Computed values

Compound, Space group, Theory, Energy of formation [eV/atom]
AgS2 (silver sulfide), "Pa-3, cubic", r²SCAN, -0.1
LaRh2Ga2, P4/nmm, r²SCAN, -0.9